DFT results

monoclinic SrPt4P6 in C2/m / r2SCAN meta-GGA / shear modulus 77 GPa / modulus of elasticity in tension 197 GPa
trigonal NaCoCrF6 in P-31c / r2SCAN+U / Curie temperature 3.9 K / magnetic ordering temperature in the mean-field approximation 7.6 K / TCW 7.6 K / magnon bandwidth 2.7 meV / spin-wave stiffness coefficient 1.7 meV Å² / exchange stiffness 0.04 pJ/m
Rb4AmO4 in C2/m / r2SCAN meta-GGA / Am 6d PDOS at EF (states/eV/Am atom) 0.001 / Am 5f PDOS at EF (states/eV/Am atom) 0.13 / O 2p PDOS at EF (states/eV/O atom) 0.029
C24H28LiN8S4Sm in I-4 / HSE06 hybrid DFT (remark: 4f levels left out) / calculated energy gap 3.34 eV